Formula, Functional, Remark, Result
cubic RuAl(110) on pyrochlore Ca2Ta2O7(110), r2SCAN+rVV10, this method failed a lab check: work of separation, work of separation 0.917 J/m²
hexagonal AlN(10-10) on rhombohedral CaMgC2O6(10-14), r2SCAN+rVV10, -, work of separation 1.80 J/m²; minimum atom–atom distance between film and substrate 1.88 Å; potential step due to the interface dipole 0.81 eV
Au(001) on PdSi(011) (MnP structure), r2SCAN+rVV10, -, work of separation 2.51 J/m²; work of adhesion (capped at twice the metal surface energy) 2.51 J/m²; Young's contact angle 37 deg; interface spacing 1.62 Å
orthorhombic CaCl2(100) on rhombohedral LiNbO3(11-20), r2SCAN+rVV10, -, work of separation 0.805 J/m²; minimum atom–atom distance between film and substrate 2.24 Å; potential step due to the interface dipole 0.956 eV
rock-salt KF(100) on cubic CdTe(110), r2SCAN+rVV10, -, work of separation 0.224 J/m²; minimum atom–atom distance between film and substrate 2.27 Å; potential step due to the interface dipole -1.49 eV
monoclinic Zn3Mo2O9(101) on rhombohedral GaBO3(10-14), r2SCAN+rVV10, -, work of separation 0.83 J/m²; minimum atom–atom distance between film and substrate 1.93 Å; potential step due to the interface dipole -0.38 eV
orthorhombic Hf3AlN(021) on cubic ZrC(100), r2SCAN+rVV10, -, work of separation 3.08 J/m²; minimum atom–atom distance between film and substrate 2.12 Å; V_CPD 0.02 eV
perovskite KMgH3(110) on hexagonal CaIn2P2(10-10), r2SCAN+rVV10, -, work of separation 0.490 J/m²; minimum atom–atom distance between film and substrate 1.89 Å; potential step due to the interface dipole -0.416 eV
hexagonal Sc5Si3(10-10) on L12 VIr3(100), r2SCAN+rVV10, -, work of separation 5.10 J/m²; minimum atom–atom distance between film and substrate 2.31 Å; V_CPD -0.53 eV
tetragonal BaNb4O6(001) on PbFCl-type LaSF(001), r2SCAN+rVV10, this method failed a lab check: work of separation, work of separation 1.26 J/m²
Fm-3m Pd(110) on P-3m1 La2O3(01-11), r2SCAN+rVV10, this method failed a lab check: work of separation, work of separation 1.44 J/m²
orthorhombic Cu2SnTe3(010) on stannite Cu2CdGeTe4(110), r2SCAN+rVV10, this method failed a lab check: work of separation, work of separation 0.597 J/m²
"cubic AlP(111)A on cubic CaF2(111), fit 2", r2SCAN+rVV10, -, work of separation 1.12 J/m²; minimum atom–atom distance between film and substrate 1.89 Å; potential step due to the interface dipole 1.56 eV
hexagonal Zr5Si3(0001) on FeB-type ZrGe(001), r2SCAN+rVV10, -, work of separation 3.02 J/m²; minimum atom–atom distance between film and substrate 2.59 Å; V_CPD -0.79 eV
cubic InAs(110) on orthorhombic LaInO3(001), r2SCAN+rVV10, -, work of separation 1.25 J/m²; minimum atom–atom distance between film and substrate 2.12 Å; potential step due to the interface dipole 0.76 eV
α-Pt2Si(100) on cubic TiN(100), r2SCAN+rVV10, -, work of separation 1.70 J/m²; minimum atom–atom distance between film and substrate 1.92 Å; V_CPD 2.54 eV
orthorhombic HfSi(001) on hexagonal Pd2Si(10-10), r2SCAN+rVV10, -, work of separation 3.21 J/m²; minimum atom–atom distance between film and substrate 2.31 Å; V_CPD -0.851 eV
Fd-3m LaMg2(110) on Pm-3m MgPd(110), r2SCAN+rVV10, -, work of separation 2.12 J/m²; minimum atom–atom distance between film and substrate 2.75 Å; V_CPD -1.03 eV
hexagonal VB2(10-11) on hexagonal ZrB2(0001), r2SCAN+rVV10, -, work of separation 4.90 J/m²; minimum atom–atom distance between film and substrate 2.37 Å; V_CPD 0.0745 eV
B20 PdGa(100) on tetragonal TaO2(100), r2SCAN+rVV10, -, work of separation 0.85 J/m²; minimum atom–atom distance between film and substrate 1.96 Å; V_CPD 0.12 eV
fcc Au(100) on cubic CoSi(100), r2SCAN+rVV10, -, work of separation 2.56 J/m²; minimum atom–atom distance between film and substrate 2.37 Å; V_CPD 0.521 eV
L12 NbRh3(111) on rhombohedral Tl2O(0001), r2SCAN+rVV10, this method failed a lab check: work of separation, work of separation 1.65 J/m²
interface between Sn(100) and Al-terminated AlB2(0001), r2SCAN+rVV10, -, work of separation 1.13 J/m²; work of adhesion (capped at twice the metal surface energy) 1.13 J/m²; Young's contact angle 26 deg; interface spacing 2.52 Å
P-3m1 SrMg2As2(10-11) on P4/nmm PbBrF(001), r2SCAN+rVV10, -, work of separation 0.400 J/m²; minimum atom–atom distance between film and substrate 2.66 Å; potential step due to the interface dipole -0.630 eV